Simulation summary

TiIrGa in P-62m
functional: r2SCAN
reflectance dip wavelength: 410 nm
minimum reflectance of the dip: 47 %

Zr3O2 in R-3c, #167
functional: r2SCAN
reflectance dip wavelength: 420 nm
minimum reflectance of the dip: 44 %

LaCuGe in P63/mmc, #194
functional: r2SCAN
reflectance dip wavelength: 520 nm
minimum reflectance of the dip: 38 %

La4AuAsSe2 in P2/m
functional: r²SCAN+rVV10
reflectance dip wavelength: 590 nm
minimum reflectance of the dip: 17 %

Mg7Ag2Au2 in Imm2
functional: r2SCAN
reflectance dip wavelength: 610 nm
minimum reflectance of the dip: 69 %

Ti2Co4Ga3 in P-3m1, #164
functional: r2SCAN
reflectance dip wavelength: 420 nm
minimum reflectance of the dip: 52 %

Sc2Ir5SiB2 in P4/mbm, #127
functional: r2SCAN
reflectance dip wavelength: 700 nm
minimum reflectance of the dip: 42 %

Ce2Rh6P in Fm-3m
functional: r2SCAN
reflectance dip wavelength: 670 nm
minimum reflectance of the dip: 48 %

Ni20Sn3B6 in Fm-3m, #225
functional: r2SCAN
reflectance dip wavelength: 480 nm
minimum reflectance of the dip: 43 %

Ti5PdZn2 in I4/mmm
functional: r2SCAN
reflectance dip wavelength: 520 nm
minimum reflectance of the dip: 47 %

Ca2Au3Zn4Sn in P-4m2
functional: r2SCAN
reflectance dip wavelength: 660 nm
minimum reflectance of the dip: 65 %

Ti4MoC4N in R-3m, #166
functional: r2SCAN
reflectance dip wavelength: 660 nm
minimum reflectance of the dip: 37 %

LiPb2Br6 in Pnnm
functional: r²SCAN+rVV10
reflectance dip wavelength: 550 nm
minimum reflectance of the dip: 12 %

YCu2GeSi in I4mm, #107
functional: r2SCAN
reflectance dip wavelength: 510 nm
minimum reflectance of the dip: 45 %

HfZr3C2Se2 in P3m1, #156
functional: r2SCAN
reflectance dip wavelength: 390 nm
minimum reflectance of the dip: 30 %

ordered BaIn0.5Ga1.5 in Fmmm, #69
functional: r2SCAN
reflectance dip wavelength: 610 nm
minimum reflectance of the dip: 26 %

La2Au3Al4Si2 in Cmmm, #65
functional: r2SCAN
reflectance dip wavelength: 440 nm
minimum reflectance of the dip: 43 %

La3Ir2O in C2/c
functional: r2SCAN
reflectance dip wavelength: 570 nm
minimum reflectance of the dip: 40 %

La3RhAu in Cmcm, #63
functional: r2SCAN
reflectance dip wavelength: 450 nm
minimum reflectance of the dip: 40 %

TiSbSe4 in C2/m, #12
functional: r²SCAN+rVV10
reflectance dip wavelength: 510 nm
minimum reflectance of the dip: 30 %

MgAg6Al2 in P42/mnm, #136
functional: r2SCAN
reflectance dip wavelength: 420 nm
minimum reflectance of the dip: 64 %

SrSc4S6 in Cmcm, #63
functional: r2SCAN
reflectance dip wavelength: 680 nm
minimum reflectance of the dip: 9 %

Y2RuIr in P4/mmm, #123
functional: r2SCAN
reflectance dip wavelength: 400 nm
minimum reflectance of the dip: 35 %

Zr12AgZn3 in P4/mmm, #123
functional: r2SCAN
reflectance dip wavelength: 390 nm
minimum reflectance of the dip: 46 %